With DFT (r2SCAN), we obtain for Ni3In4 in C2/m a width of hyperbolic range of 0.00 eV and a mean interband ε2 from 800 to 2500 nm of 31. With DFT (r2SCAN), we obtain for the (111) facet of CuAl<sub>2</sub>O<sub>4</sub> spinel (a half layer of Al termination above Cu) a tensile surface stress averaged over directions of 0.7 N/m. With DFT (r2SCAN), we obtain for NbRu5 in Cmmm a shear modulus of 138 GPa, a Young's modulus of 357 GPa, a Poisson ratio of 0.30, a density of 11.6 g/cm³, a hydrostatic bulk modulus of 293 GPa and a universal anisotropy index of 0.40. Calculations on Zr5CBi3 in P63/mcm with DFT (r2SCAN) yield a plasma frequency of 2.32 eV, a rms Fermi velocity of 2.57 ×10⁵ m/s, a resistivity times mean free path of 26.2 ×10⁻¹⁶ Ω m², a lowest plasma frequency of 1.69 eV, a highest plasma frequency of 3.23 eV and a resistivity times mean free path along best axis of 15.2 ×10⁻¹⁶ Ω m². Calculations on an interfacial Mg_Ge or Mg_Si defect in the Si<sub>0.75</sub>Ge<sub>0.25</sub>/Si(001) heterostructure (incorporated dose: 1.69x10^14 at/cm2) with DFT (r2SCAN) (remark: the alloy is an ordered stand-in) yield an energy relative to the main interface site (in place of Ge, in the second atomic layer of Si0.75Ge0.25) of 0.07 eV, an energy relative to the main interface site (in place of Si, in the second atomic layer of Si0.75Ge0.25) of 0.00 eV and an energy relative to the main interface site (in place of Si, in the interior of Si0.75Ge0.25) of -0.06 eV. Calculations on the MgI<sub>2</sub>(0001) [P-3m1]/KCuO<sub>2</sub>(010) [Cmcm] interface, fit 2 with r2SCAN+rVV10 with HSE06 band edges yield a valence offset (film less substrate) of -2.17 eV and a conduction offset (film less substrate) of -0.978 eV. Calculations on Nb<sub>6</sub>GaSb in No. 200 with DFT (r2SCAN) yield a nearest neighbours (Nb–Nb) of 2.60 Å, a nearest neighbours (Nb–Ga) of 2.92 Å and a nearest neighbours (Nb–Sb) of 2.93 Å. Calculations on p-type transport in Sb<sub>2</sub>O(SO<sub>4</sub>)(TeO<sub>3</sub>) in No. 2 with HSE06 + SOC yield a Seebeck coefficient at 900 K (doping 1e+18 per cm³) of 738 μV/K, a Seebeck coefficient at 900 K (doping 1e+19 per cm³) of 540 μV/K, a Seebeck coefficient at 900 K (doping 1e+20 per cm³) of 343 μV/K and a Seebeck coefficient at 900 K (doping 1e+21 per cm³) of 155 μV/K. Calculations on La6CoIn2Ga in R-3 with DFT (r2SCAN) yield an electrons per atom (filled shells, La 5d) of 2.3, a band centre from the Fermi level (filled shells, La 5d) of -1.45 eV, an electrons per atom (filled shells, La 4f) of 0.1, a band centre from the Fermi level (filled shells, La 4f) of -1.03 eV, an electrons per atom (filled shells, Co 3d) of 7.7 and a band centre from the Fermi level (filled shells, Co 3d) of -2.21 eV. Calculations on Rb<sub>2</sub>AuH<sub>5</sub> in No. 107 ((001) biaxial strain, ε = +3.6%) with WC yield a lowest optical phonon at the zone centre (negative if imaginary) of 59.55 cm⁻¹. With r2SCAN+rVV10, we obtain for Ba3LaS4 in P2/c (at 300 K) a frequency below which heat is carried (50%) of 50 cm-1 and a frequency below which heat is carried (90%) of 71 cm-1. With DFT (r2SCAN), we obtain for MgZn<sub>3</sub>(CO<sub>3</sub>)<sub>4</sub> in No. 148 a vibrational free energy (50 K) of 106 meV/atom, a vibrational free energy (100 K) of 105 meV/atom, a vibrational free energy (200 K) of 98 meV/atom, a vibrational free energy (298 K) of 86 meV/atom, a vibrational free energy (600 K) of 17 meV/atom and a vibrational free energy (1000 K) of -122 meV/atom. With DFT-PBEsol, we obtain for GdAlO<sub>3</sub> perovskite a highest polar longitudinal frequency of 725 cm-1. With hybrid DFT (HSE06), we obtain for the (001) facet of AgIn<sub>3</sub>As<sub>2</sub>S<sub>2</sub> in No. 115 (a half layer of Ag termination above S, from the bulk band edges) a surface electron affinity of 5.03 eV. Calculations on Ca<sub>2</sub>CrNb<sub>2</sub>O<sub>8</sub> in No. 2 with r2SCAN+U yield a formation energy of -2.97 eV per atom. With DFT (r2SCAN), we obtain for ScNi<sub>2</sub>Zn in No. 123 a density of states within about 0.2 eV of the Fermi level of 0.430 states/eV per atom, a mean Fermi velocity of 4.638 10⁵ m/s, a shear modulus (Hill average) of 47.73 GPa, a Young's modulus (Hill average) of 128.1 GPa, an elastic constant C11 of 162.6 GPa and an elastic constant C12 of 133.3 GPa. With r2SCAN+rVV10, we obtain for a Pd substitutional on Ir (Pd<sub>Ir</sub>) in Mg<sub>3</sub>Y<sub>3</sub>Ir<sub>2</sub>Al in No. 157 (1/6 substitution) a density of states within about 0.4 eV of the Fermi level of 0.591 states/eV per atom. With r2SCAN+rVV10, we obtain for Y<sub>6</sub>Sb<sub>2</sub>As<sub>3</sub>Te in No. 12 an absorption of a small sphere in water (400 to 700 nm) of 11 μm²/μm³ and an absorption of a small sphere in water (700 to 1350 nm) of 3.8 μm²/μm³. With r2SCAN+U, we obtain for UNpO<sub>5</sub> in No. 15 a nearest neighbours (U–O) of 1.91 Å and a nearest neighbours (Np–O) of 2.01 Å. With r2SCAN+rVV10, we obtain for the 121Sb Mössbauer spectrum of PdSbSe3 in P21/m an isomer shift against InSb (Sb) of -3.89 mm/s, a quadrupole coupling (Sb) of 4.02 mm/s, a field gradient Vzz (Sb) of -9.18 ×10²¹ V/m² and a field gradient's asymmetry (Sb) of 0.04. Calculations on BiGa<sub>2</sub>Se<sub>4</sub> in No. 126 (at a temperature of 600 K) with r2SCAN+rVV10 yield a median free path (heat carriers) of 27 nm, a median speed (heat carriers) of 1.6 km/s and a median lifetime (heat carriers) of 18 ps. Calculations on Sr<sub>3</sub>Ta<sub>2</sub>O<sub>8</sub> in No. 15 (at a temperature of 300 K) with DFT (r2SCAN) yield a lattice thermal conductivity within one 100 nm grain (a) of 2.5 W/(m K), a lattice thermal conductivity within one 100 nm grain (b) of 2.2 W/(m K) and a lattice thermal conductivity within one 100 nm grain (c) of 3.1 W/(m K). Calculations on Li<sub>2</sub>CaPbCl<sub>6</sub> in No. 146 (under uniaxial strain of -3% in the [0001] direction) with DFT-PBEsol yield a calculated band gap of 3.91 eV. Calculations on Sr<sub>2</sub>Pt<sub>3</sub>O<sub>8</sub> in No. 166 (at a temperature of 300 K) with DFT (r2SCAN) yield a cubic forces at classical thermal displacements percent of harmonic of 13, a four phonon percent of heat carrying phonons scattering of 3 and a tunnelling percent of conductivity of 1. Calculations on Ca2HfNb3Ir4 in C222 (at 6 GPa) with hybrid DFT (HSE06) yield a density of states within about 0.2 eV of the Fermi level of 0.257 states/eV per atom. With hybrid DFT (HSE06), we obtain for NaAgC<sub>2</sub> in No. 123 a calculated least direct gap of 2.69 eV and a calculated band gap with spin-orbit coupling of 1.91 eV. Calculations on Na<sub>4</sub>Li<sub>2</sub>SnO<sub>5</sub> in No. 107 with DFT (r2SCAN) yield a field gradient Vzz (Na) of -1.22 ×10²¹ V/m², a field gradient's asymmetry (Na) of 0.53, a quadrupole coupling size (Na) of 3.07 MHz, a highest NQR line (Na) of 1.61 MHz, a field gradient Vzz (Li) of 0.062 ×10²¹ V/m² and a field gradient's asymmetry (Li) of 0.23. With hybrid DFT (HSE06), we obtain for Ca<sub>2</sub>LaAuF<sub>8</sub> in No. 139 a calculated least direct gap of 3.91 eV. With DFT (r2SCAN), we obtain for TiTaC in No. 156 a plasma frequency of 3.89 eV, a rms Fermi velocity of 3.49 ×10⁵ m/s, a resistivity times mean free path of 12.1 ×10⁻¹⁶ Ω m², a lowest plasma frequency of 3.86 eV, a highest plasma frequency of 3.91 eV and a resistivity times mean free path along best axis of 12.0 ×10⁻¹⁶ Ω m². Calculations on MnCu<sub>3</sub>Zn<sub>4</sub> in No. 123 ((100) biaxial strain, ε = -0.75%) with MS1 yield a density of states within about 0.2 eV of the Fermi level of 0.317 states/eV per atom, a spin polarisation near the Fermi level of -23.16 % and a largest spin moment on one atom of 2.926 μB. Calculations on Co<sub>2</sub>NbGa in No. 194 with DFT (r2SCAN) yield a field gradient Vzz (Co) of -2.10 ×10²¹ V/m², a field gradient's asymmetry (Co) of 0.42, a quadrupole coupling size (Co) of 21.3 MHz, a highest NQR line (Co) of 4.49 MHz, a field gradient Vzz (Nb) of -4.94 ×10²¹ V/m² and a field gradient's asymmetry (Nb) of 0.19. Calculations on AlMoO<sub>3</sub> in No. 11 with r2SCAN+U yield a rms displacement at 298 K (Al, a) of 0.061 Å, a rms displacement at 298 K (Al, b) of 0.061 Å, a rms displacement at 298 K (Al, c) of 0.066 Å, a rms displacement at 298 K (Mo, a) of 0.061 Å, a rms displacement at 298 K (Mo, b) of 0.055 Å and a rms displacement at 298 K (Mo, c) of 0.066 Å.